Computed values

r2SCAN predicts that GaCuMn (space group P63/mmc) has a magnetization M of 0.00 μB per atom.
r2SCAN gives Pd2Na2Sb (space group C2/c) a magnetization M of 0.00 μB per atom.
r2SCAN predicts that Al12LaO19 (space group P63mc) has a magnetization M of 0.02 μB per atom.
r2SCAN predicts that VTi8Si2 (space group C2/m) has a magnetization M of 0.00 μB per atom.
r2SCAN+U predicts that Fe3Co5Li8O16 (space group P2/m) has a magnetization M of 0.00 μB per atom.
r2SCAN gives MgAm2B2O6 (space group C2/m) a magnetization M of 1.27 μB per atom.
r2SCAN predicts that IrV2Ti (space group F-43m) has a magnetization M of 0.21 μB per atom.
PBEsol predicts that the (0001) facet of neptunium tribromide (NpBr3) (space group P63/m) (thickness t = 4.4 Å) has a magnetization M of 1.00 μB per atom.
r2SCAN gives Rh7Ca3B2 (space group R-3m) a magnetization M of 0.00 μB per atom.
r2SCAN+rVV10 gives MnSn2SbSe5 (space group Cmc21) a magnetization M of 0.00 μB per atom.
r2SCAN predicts that AuIrSr3 (space group C2/m) has a magnetization M of 0.00 μB per atom.
r2SCAN gives Sn3Y4La2O2 (space group I4/mmm) a magnetization M of 0.11 μB per atom.